At the r²SCAN level, In4GaP2Sb3 (R3m) (ε_biax = +2% in the (0001) plane, all other strains zero) shows an elastic strain energy of 9.045 meV per atom and a ⟨σ∥⟩ (tension positive) of 2.292 GPa.

According to OFR2, Pt5In (P2/m) has an atomic volume of 15.7 Å³ per atom.

At the r2SCAN+U level, SrTi2Nb2O6 (P4/mmm) shows a shortest Ti–O bond length of 1.91 angstrom, a shortest Nb–O bond length of 2.04 angstrom and a shortest Sr–O bond length of 2.80 angstrom.

According to r2SCAN+rVV10, C14H20CoN18S2 (P-1) has a valence band effective density of states Nv at room temperature of 8e+20 per cm³, a valence-band separation Ev1 − Ev2 within the VBM spin channel of 0.15 eV and a splitting between the highest spin-up and highest spin-down valence states of 0.45 eV.

According to r2SCAN+rVV10, olivine-type Mn2SnSe4 has a largest local spin moment inside an integration sphere of 4.37 Bohr magnetons, an average spin splitting within 1 eV below the valence band maximum of 0.028 eV, an average spin splitting in the lowest 1 eV of unoccupied states of 0.023 eV and an energy of the lowest competing magnetic order relative to the lowest altermagnetic order of 4.4 meV per magnetic atom.

According to BLYP, the (111) surface plane of cadmium oxide (CdO) (Pm-3n) (5.4 Å slab) has a surface IP of 5.41 eV.

According to mBEEF, Hf3NbC2N2 (Cmmm) has a density of states N(E) averaged over approximately EF ± 0.2 eV of 0.290 states/eV per atom.

At the vdW-DF2 level, chalcopyrite silver gallium selenide (I-42d) shows a formation energy of -0.45 eV/atom. In the lab, it shows a formation enthalpy of -239.4 kJ/mol (298 K, EMF).